r2SCAN+U gives PbU3O8 (P-1) a total spin moment of 4.00 μB per formula unit.
HSEsol gives NaCl-type SnSe a total spin moment of 0.00 μB per formula unit.
DFT-r2SCAN gives KMnS2 (P-1) a total spin moment of 0.00 μB per formula unit.
r2SCAN+rVV10 predicts that La6ScTe8 (R-3) has a total spin moment of 0.00 μB per formula unit.
rev-vdW-DF2 predicts that Li2ErYTe4 (R-3m) (remark: 4f moments left out) has a total spin moment of 0.00 μB per formula unit.
DFT-PBEsol gives MnIr2Sn4 (R-3m) (remark: not the ground state) a total spin moment of 3.38 μB per formula unit.
DFT-PBEsol predicts that Li2MgPb (Fm-3m) has a total spin moment of 0.00 μB per formula unit.
DFT-r2SCAN gives CaPtAl2 (Cmcm) a total spin moment of 0.00 μB per formula unit.